Simulation summary

formula, symmetry, case, functional, remark, result
Ca2Bi2Se5, P-3m1, Va_Bi defect, r²SCAN+rVV10 with HSE06 band edges, further charges may be stable, full width at half maximum of the emission band at room temperature for hole capture at charge 0 0.39 eV
21R-SiC, R3m, "Al on C's site, site 3a at 0 0 0.27", r²SCAN with HSE06 band edges, further charges may be stable, full width at half maximum of the emission band at room temperature for hole capture at charge -1 0.41 eV